Calculated properties

crystal; symmetry; functional; remark; result
cubic TiNiPtAl; F4̄3m; PBEsol; -; volume of the conventional unit cell (Z = 4) 220.0 Å³
YNi2O6; P-31m; PET-OMat-S (machine-learned potential); -; volume of the conventional unit cell (9 atoms) 99.74 Å³
monoclinic Ag₂CdSnSe₃S; Pm; HISS; doubtful: this method may have relaxed the cell to another structure than the given one; "volume of the conventional unit cell (8 atoms) 221.2 Å³; volume per atom 27.65 Å³"
SnPb3S3Se; Pmmm; PBEsol; -; volume of the conventional unit cell (8 atoms) 206.7 Å³
monoclinic K₃GaTe₃; P2₁/c; r2SCAN+rVV10; -; volume of the conventional unit cell (Z = 4) 1030 Å³
cubic TlPb₃Se₄; Pm3̄m; r2SCAN+rVV10; -; "volume of the conventional unit cell 227.7 Å³; number of formula units Z 1"
In2GaBSb2P2; Pmm2; r2SCAN-L; -; "volume of the conventional unit cell 195.9 Å³; number of atoms in the cell 8"
rhombohedral Ba₂LaOsO₆; R3̄; PBE0; -; "volume of the conventional unit cell (hexagonal axes) 470.4 Å³; number of atoms in the cell 30"
FeNi2Pd8; C2/m; r2SCAN; -; volume of the conventional unit cell (Z = 2) 310.2 Å³
tetragonal CeRhIn₅; P4/mmm; LAK; -; "volume of the conventional unit cell 177.2 Å³; number of atoms in the cell 7"
chalcopyrite silver indium diselenide; I4̄2d; PET-MAD-S 1.6+D3(BJ) (machine-learned potential); -; "volume of the conventional unit cell 439.7 Å³; number of atoms in the cell 16; volume per atom 27.48 Å³"
Ti2Bi; I4/mmm; PET-MAD-S 1.6 (machine-learned potential); -; "volume of the conventional unit cell 247.1 Å³; number of formula units Z 4"